Computed values

Cr₂PdCu in P4/mmm, #123
functional: PBEsol
cell volume: 50.24 Å³
number of formula units Z: 1

TiCo7Ni in Imm2
functional: SevenNet-0 (machine-learned potential)
unit-cell volume: 199.9 Å³
number of atoms in the cell: 18

alpha-carbon monoxide
functional: rev-vdW-DF2
volume of the unit cell (8 atoms): 168.4 Å³

Li₂WMoAl₄ in P4/mmm, #123
functional: r2SCAN
unit cell volume: 118.6 Å³
number of formula units Z: 1